First-principles data

r2SCAN predicts that La2NiIr3Sb4 (space group P-4m2, tetragonal) has a mean interband ε2 from 800 to 2500 nm of 28.
r2SCAN gives Ru4Ga3B2 (space group P4/mmm, tetragonal) a mean interband ε2 from 800 to 2500 nm of 25.
r2SCAN predicts that MgCo2Ga2 (space group P4/mbm, tetragonal) has a mean interband ε2 from 800 to 2500 nm of 29.
r2SCAN predicts that HfRh2Sn2 (space group Pmmn) has a mean interband ε2 from 800 to 2500 nm of 23.
r2SCAN predicts that La2Cu4GaGe3 (space group P-4m2, tetragonal) has a mean interband ε2 from 800 to 2500 nm of 24.
r2SCAN predicts that TaNiIr (space group Cmcm) has a mean interband ε2 from 800 to 2500 nm of 39.
r2SCAN gives RhPt2Au (space group R-3m) a mean interband ε2 from 800 to 2500 nm of 57.
r2SCAN gives Rh3Cu7 (space group C2/m, monoclinic) a mean interband ε2 from 800 to 2500 nm of 58.
r2SCAN+rVV10 gives La6SbTe3S2 (space group C2/m, monoclinic) a mean interband ε2 from 800 to 2500 nm of 17.
r2SCAN gives CrRu3Si2 (space group P4/mmm, tetragonal) a mean interband ε2 from 800 to 2500 nm of 20.
r2SCAN predicts that La5Ru2Sb (space group I4/mcm) has a mean interband ε2 from 800 to 2500 nm of 36.
r2SCAN predicts that La2Pd3PtP4 (space group P-4m2) has a mean interband ε2 from 800 to 2500 nm of 32.